Formula  Symmetry  Theory  Result
AlB  R3m  r²SCAN  net magnetization 0.00 μ_B/atom
TaWMo  Fmm2  Meep, on r2SCAN  photomask dense-line image contrast 90.2 %; mask-induced best-focus difference between two pitches 10.6 nm